First-principles data

At the GGA-PBE level, Ni12Li2As7 (P-6) shows a cell volume V of 279.1 Å³ and a number of atoms in the cell of 21.